First-principles data

crystal  space group  theory  remark  result
orthorhombic ordered Hf0.5Ti0.5Mo3  No. 65  HSE06  -  cell volume per atom 15.9 Å³/atom
PtZn/AlN(10-10)  -  r2SCAN with HSE06 band edges  this method failed its lab check  φBn 3.20 eV; φBp 2.41 eV
monoclinic In2Se5Sn2  No. 12  r2SCAN+rVV10  -  energy above the hull (EAH) 63 meV atom⁻¹; atomisation energy per atom 3.38 eV per atom; calculated density 5.52 g/cc; SOC-corrected formation energy -0.519 eV per atom
tetragonal Co4Si2Zr  No. 136  r²SCAN  -  elastic stiffness constant C11 241 GPa; elastic stiffness constant C12 198 GPa; elastic stiffness constant C13 122 GPa; elastic stiffness constant C33 253 GPa; elastic stiffness constant C44 109 GPa; elastic stiffness constant C66 94.8 GPa